Simulation summary

Co₃Cr [Pm-3m] was studied in r2SCAN, where its unit cell volume equals 40.71 Å³ and its number of atoms in the cell equals 4.